AuPt2Sr4 (space group R-3m) | r2SCAN | plasma energy 2.86 eV | root-mean-square Fermi velocity 3.75 ×10⁵ m/s | ρ0λ product 24.5 ×10⁻¹⁶ Ω m² | minimum plasma energy ħω_p 2.83 eV | Drude plasma energy (maximum over directions) 2.91 eV | ρλ product along the best axis 22.9 ×10⁻¹⁶ Ω m²